crystal	space group	functional	remark	result
MgCoO2	Pmn2_1, no. 31	rigid-ion Morse (force field)	not the ground state	unit cell volume 96.17 Å³; number of atoms in the cell 8
NaCa2Ta3O10	P4/mmm, no. 123	PBE	-	unit cell volume (Z = 1) 231.9 Å³
In3Al2GaN6	Cm, no. 8	PET-MAD-S 1.6+D3(BJ) (machine-learned potential)	-	cell volume V (24 atoms) 308.8 Å³
Pb2PuCl8	C2/m, no. 12	r2SCAN+rVV10	-	unit cell volume 638.4 Å³; number of atoms in the cell 22
cubic CaZrO3	Pm-3m	PBE	-	volume of the conventional unit cell (5 atoms) 70.33 Å³
sodium gallium hydride	F-43m, no. 216	r²SCAN	-	unit cell volume 325.5 Å³; number of atoms in the cell 24
SrCoRuO5	C2/c, no. 15	r2SCAN+U	-	unit cell volume (32 atoms) 412.2 Å³
Sc3CNS	P-3m1, no. 164	r²SCAN	-	volume of the unit cell (12 atoms) 167.0 Å³